Simulation summary

Formula & Symmetry & Method & Result \\
\hline
CoMg₃₀O₃₂Ti & No. 123 & r2SCAN+U & unit-cell volume (Z = 1) 599.0 Å³; volume per atom 9.360 Å³ \\
Cs₃IrKSi₂₂ & No. 131 & r2SCAN & volume of the unit cell 1135 Å³; number of formula units Z 2 \\
Bi2MoO5 & P-1 & r2SCAN+rVV10 & conventional cell volume (16 atoms) 291.8 Å³; volume per atom 18.24 Å³ \\
CaCu2Zn2 & I4/mmm & PBEsol & cell volume V (10 atoms) 169.3 Å³ \\